Computed values

r2SCAN meta-GGA predicts that bromine substituting for tellurium in hexagonal Zr₂BTe in P6₃/mmc, No. 194 (12.5% Br doping) has an average DOS within approximately ±0.4 eV of the Fermi level of 0.408 states/eV per atom.
OFR2 predicts that tetragonal RhPt₂ in I4₁/amd, No. 141 has an average DOS within approximately ±0.4 eV of the Fermi level of 1.591 states/eV per atom.